Calculated properties

crystal  space group  case  method  result
Mn3FeB4(001) surface  Pm, monoclinic  terminated by Mn over B, B, Mn and Mn  r2SCAN  work function 3.43 eV
P-6m2 WN(0001) on I4/mcm W5Si3(110)  -  -  r²SCAN+rVV10  work of separation 6.26 J/m²; shortest distance across 2.53 Å; contact potential 0.67 eV